DFT results

PoSe3 (space group Cmcm) | HSE06 with spin-orbit coupling | E_g (HSE06+SOC): 0.14 eV | signed inversion gap at the HSE06 level (positive if normal, negative if inverted): 0.50 eV | topological bandgap E_g,topo (HSE06): 0.00 eV
V3Ge contact on BP(110) | DFT-r2SCAN | interfacial energy γ: 1.21 J/m^2
trigonal AlSiP (space group P3m1), -3% biaxial strain parallel to (0001) | DFT-PBEsol | cell volume per atom: 20 Å³ per atom
orthorhombic Ca3BaS4 (space group Cmmm), P-1 configuration | DFT-HSE06 | relative energy E_rel (reference: Cmmm ordering): 0.908 meV/atom